Computed values

HSE06 + SOC predicts that p-type carriers in BaAgAlF6 in #149 (remark: The holes are so heavy that they may hop rather than move in bands, which the calculation assumes) has a maximum PF/τ at 300 K of 3.0 ×10¹⁰ W/(m K² s), a maximum PF/τ at 600 K of 2.4 ×10¹⁰ W/(m K² s) and a maximum PF/τ at 900 K of 1.9 ×10¹⁰ W/(m K² s).
HSE06 + SOC gives electrons in the conduction band of CdSnSbP in #24 a (PF/τ)_max (300 K, abs(S) ≥ 100 μV/K) of 0.72 ×10¹⁰ W/(m K² s) and a (PF/τ)_max (600 K, abs(S) ≥ 100 μV/K) of 2.2 ×10¹⁰ W/(m K² s).